A vacancy on the barium sublattice in ZrBaO3 (#167) (growth conditions most conducive to defect formation) was studied in r2SCAN with HSE06 band edges, where its defect formation enthalpy with the Fermi energy at midgap equals 0.36 eV. Within r²SCAN, Ti7Mg14O12N9 (#156) is found to have a volumetric mass density of 4.16 g/cm3, a decomposition energy ΔE_d (compound minus competing phases) of 5 meV per atom, an E_coh per atom of 5.65 eV atom⁻¹ and a DOS at E_F of 0.14 per eV per atom. Within r2SCAN with HSE06 band edges, F on O's site in Rb2Li14Pb3O14 (Immm) (site 8m at 0.29 0 0.25, in the growth that favours it most) (remark: further charges may be stable) is found to have a defect formation enthalpy with the Fermi energy at midgap of 0.28 eV. The (10-10) surface of BaCu2In (P63/mmc) (7.8 Å film) was studied in GGA-PBEsol (remark: doubtful), where its density of electronic states g(E) within roughly 0.2 eV on either side of the Fermi level equals 0.501 states/eV per atom. I vacancy in α-ZrI2 (P21/m) (site 2e at 0.1 0.25 0.11) was studied in DD-RSH-CAM, where its (0/+) defect level above the top of the valence band equals 0.08 eV and its (0/+) defect level below the bottom of the conduction band equals 0.51 eV. Within r2SCAN+rVV10, Ca2BaGeBr8 (#10) is found to have a 5p orbital population per Ba atom (occupied states) of 6.0, an occupied Ba 5p band center relative to the valence band maximum of -11.67 eV, a 4s orbital population per Ge atom (occupied states) of 2.0, an occupied Ge 4s band center relative to the valence band maximum of -5.94 eV, a 4p orbital population per Ge atom (occupied states) of 1.6 and a 4p orbital population per Br atom (occupied states) of 5.6. Within r2SCAN+rVV10, GaSe2 (#1) (300 K) is found to have a κ_ph of 4.0 W/(m K), an isotopically pure lattice thermal conductivity of 4.1 W/(m K), a lattice thermal conductivity including grain-boundary scattering (100 nm grains) of 2.7 W/(m K), a lattice heat diffusivity of 2.5 mm²/s, an isochoric volumetric heat capacity of 1.58 MJ/(m³ K) and an anharmonic phonon line width in % of frequency (heat-capacity-weighted average) of 1.2. Al3Mn4W (#123) was studied in r²SCAN, where its bulk elastic modulus equals 146 GPa.